CdPdMnTi (space group Pmmm, #47) was studied in r2SCAN (remark: doubtful), where its unit-cell volume (Z = 1) equals 66.20 Å³ and its volume per atom equals 16.55 Å³.

MnRbB3F12 (space group Cm, #8) was studied in PBE+U, where its unit cell volume (34 atoms) equals 552.5 Å³.

Within r2SCAN, Al3Zn3Ti2 (space group P4mm, #99) is found to have a cell volume (Z = 1) of 119.4 Å³.

Within PBEsol, hexagonal close-packed lutetium is found to have a unit-cell volume (2 atoms) of 55.01 Å³ and a volume per atom of 27.50 Å³.

Within r²SCAN+rVV10, La6Sn3Br2Cl4 (space group P3m1) is found to have a unit cell volume (Z = 1) of 475.9 Å³.

Within SevenNet-0 (machine-learned potential), Nb3Hf2N4 (space group P-3m1, #164) is found to have a cell volume V (Z = 1) of 110.0 Å³ and a volume per atom of 12.22 Å³.

Within MACE-MPA-0 (machine-learned potential), LaPd2Zn2 (space group I4/mmm) is found to have a unit cell volume (10 atoms) of 198.9 Å³.

Within SevenNet-l3i5 (machine-learned potential), sodium peroxide (space group P4_2/mmc, #131) is found to have a conventional cell volume (4 atoms) of 71.44 Å³.

Within PBEsol, lithium indium telluride (space group R-3m, #166) is found to have a unit cell volume (hexagonal axes, Z = 3) of 315.0 Å³.

Pb2DyLi (space group P4/mmm, #123) was studied in r2SCAN, where its cell volume V (Z = 1) equals 100.8 Å³.

InZn2Mg3 (space group P4/mmm, #123) was studied in PET-OMat-S (machine-learned potential), where its cell volume equals 119.3 Å³, its number of formula units Z equals 1 and its volume per atom equals 19.88 Å³.

Hg2SSe (space group P3m1, #156) was studied in r2SCAN, where its unit cell volume equals 111.6 Å³ and its number of atoms in the cell equals 4.

Within PBE, tungsten phosphide (space group F-43m, #216) is found to have a unit cell volume of 159.3 Å³, a number of atoms in the cell of 8 and a volume per atom of 19.92 Å³.

AgTi (space group Imma, #74) was studied in r2SCAN, where its unit cell volume (16 atoms) equals 276.3 Å³.

Within GAM, SnAlBa2As (space group P2_1/m, #11) is found to have a conventional cell volume (Z = 2) of 383.8 Å³.

Within BEEF-vdW, MoZrTi2C4 (space group Pmmm, #47) is found to have a conventional cell volume (8 atoms) of 87.57 Å³.